We ran GGA-PBEsol on ZnMgO<sub>2</sub> (P-4m2) and found that its unit cell volume is 47.27 Å³ and its number of atoms in the cell is 4.

When RbSiH<sub>2</sub> (C2) is calculated with PET-MAD-S 1.6+D3(BJ) (machine-learned potential), the unit cell volume is 390.8 Å³ and the number of formula units Z is 4.

We ran GGA-PBEsol on Bi<sub>2</sub>RuZr<sub>3</sub>Hf<sub>3</sub> (P-62m) and found that its unit cell volume (Z = 1) is 194.3 Å³ and its volume per atom is 21.59 Å³.

When tetragonal potassium hexabromostannate(IV) is calculated with GGA-PBE, the unit cell volume is 639.2 Å³, the number of formula units Z is 2 and the volume per atom is 35.51 Å³.

When niobium monoarsenide (P6<sub>3</sub>/mmc) is calculated with GGA-PBE, the unit cell volume (4 atoms) is 72.69 Å³ and the volume per atom is 18.17 Å³.

When CCl<sub>3</sub>F<sub>3</sub>Ge (C2/m) is calculated with SevenNet-l3i5+D3(BJ) (machine-learned potential), the unit cell volume is 705.3 Å³ and the number of formula units Z is 4.

When AlGaSc<sub>2</sub>S<sub>5</sub>O (Cm) is calculated with MACE-MPA-0 (machine-learned potential), the unit cell volume is 374.9 Å³ and the number of atoms in the cell is 20.

When LaAl4 (I4/mmm) is calculated with r²SCAN, the unit cell volume is 212.2 Å³ and the number of formula units Z is 2.

We ran r²SCAN on Ru<sub>7</sub>Mg<sub>4</sub>Ge<sub>6</sub> (Im-3m) and found that its unit cell volume (Z = 2) is 529.4 Å³ and its volume per atom is 15.57 Å³.

When orthorhombic dicalcium silicide is calculated with GGA-PBEsol, the unit cell volume (12 atoms) is 319.1 Å³.

We ran vdW-DF3-opt2 on SnSrS<sub>2</sub> (Pm) and found that its unit cell volume (Z = 1) is 104.7 Å³.

We ran r²SCAN on Y5Zr4Co4 (I4/m) and found that its unit cell volume (26 atoms) is 582.1 Å³.